GaHg2CuSe3S [Cm, monoclinic] was studied in DFT (LDA), where its cell volume equals 376.5 Å³ and its number of atoms in the cell equals 16.
Cu2NiRh [Pmm2, orthorhombic] was studied in r2SCAN+rVV10, where its cell volume equals 47.56 Å³ and its number of atoms in the cell equals 4.
Within DFT-HSE06, Si4Ge3Sn [Amm2, orthorhombic] is found to have a cell volume of 363.7 Å³ and a number of formula units Z of 2.
IrSbP [P21/c, monoclinic] was studied in DFT-PBEsol, where its cell volume equals 220.5 Å³ and its number of atoms in the cell equals 12.
In3ZnBa [I4mm, tetragonal] was studied in PET-OMat-S (machine-learned potential), where its cell volume (10 atoms) equals 284.5 Å³ and its volume per atom equals 28.45 Å³.
Nb3Li2Cl9 [C2/m, monoclinic] was studied in DFT-r2SCAN, where its cell volume equals 1435 Å³ and its number of atoms in the cell equals 56.
Within PET-MAD-S 1.6+D3(BJ) (machine-learned potential), MgZnSe2 [P3m1] is found to have a cell volume of 289.0 Å³ and a number of formula units Z of 3.
ordered LaIr2Si1.75Ge0.25 [I-42m, tetragonal] was studied in DFT-r2SCAN, where its cell volume equals 710.0 Å³ and its number of atoms in the cell equals 40.
Within r2SCAN+rVV10, La3CBr5 [P-1, triclinic] is found to have a cell volume of 571.7 Å³ and a number of atoms in the cell of 18.
CuAu-ordered AlInAs2 was studied in DFT-HSE06, where its cell volume equals 102.0 Å³ and its number of formula units Z equals 1.
Ca2Sn2SbP [P4mm] was studied in DFT-r2SCAN, where its cell volume equals 172.8 Å³ and its number of atoms in the cell equals 6.
Within BLYP, MgGa3 [Pm-3m] is found to have a cell volume of 83.29 Å³ and a number of formula units Z of 1.
ZnErCsTe3 [Cmcm, orthorhombic] was studied in r2SCANh, where its cell volume (24 atoms) equals 871.9 Å³ and its volume per atom equals 36.33 Å³.
CoVHfSi2 [I-4m2, tetragonal] was studied in DFT-r2SCAN (remark: doubtful: it relaxed to a cell whose proportions differ from the given one's by over 8%), where its cell volume equals 161.2 Å³ and its number of atoms in the cell equals 10.
Within rVV10, Sc2Si [P-3m1, trigonal] is found to have a cell volume (3 atoms) of 73.18 Å³.
Within DFT-r2SCAN, Ca2YIn2 [P4/mbm] is found to have a cell volume of 305.7 Å³ and a number of formula units Z of 2.